{"compound": "B₂AsSb", "space_group": "P-4m2, No. 115", "method": "PBEsol", "conventional cell volume (4 atoms) [Å³]": 62.75}
{"compound": "Ti-Ga-Sn compound TiGaSn", "space_group": "P1, No. 1", "method": "r²SCAN", "conventional cell volume (75 atoms) [Å³]": 1631}
{"compound": "lithium manganese antimonide LiMnSb", "space_group": "P4₂22, No. 93", "method": "r²SCAN", "conventional cell volume (12 atoms) [Å³]": 268.0}
{"compound": "V2GeAs3", "space_group": "Cm", "method": "r²SCAN", "conventional cell volume [Å³]": 1361, "number of atoms in the cell": 84}
{"compound": "Ta₆CN₂", "space_group": "P312, No. 149", "method": "PBE", "conventional cell volume (Z = 1) [Å³]": 122.2, "volume per atom [Å³]": 13.58}
{"compound": "sodium silver gold selenide Na₃AgAu₂Se₃", "space_group": "C2/m, No. 12", "method": "r2SCANh", "conventional cell volume [Å³]": 955.8, "number of atoms in the cell": 36}
{"compound": "Sc-Co-Ni compound Sc₅Co₄Ni", "space_group": "P4/mmm, No. 123", "method": "r²SCAN", "conventional cell volume [Å³]": 155.1, "number of atoms in the cell": 10}
{"compound": "InGa3Sb4", "space_group": "R3m", "method": "vdW-DF-C09", "conventional cell volume (hexagonal axes) [Å³]": 737.4, "number of formula units Z": 3}
{"compound": "Na-Li-Be-Bi compound NaLiBe₂Bi₂", "space_group": "P-3m1, No. 164", "method": "PET-OMat-S (machine-learned potential)", "conventional cell volume [Å³]": 129.4, "number of formula units Z": 1}
{"compound": "zinc manganese oxide Zn₃MnO₄", "space_group": "P-43m, No. 215", "method": "r2SCAN+U", "conventional cell volume [Å³]": 97.60, "number of formula units Z": 1}
{"compound": "iron nickel boride FeNiB₂", "space_group": "Imma, No. 74", "method": "SevenNet-l3i5 (machine-learned potential)", "conventional cell volume (16 atoms) [Å³]": 129.7, "volume per atom [Å³]": 8.108}
{"compound": "cesium strontium calcium bromide Cs₂SrCaBr₆", "space_group": "Fm-3m, No. 225", "method": "r²SCAN", "conventional cell volume [Å³]": 1593, "number of atoms in the cell": 40, "volume per atom [Å³]": 39.83}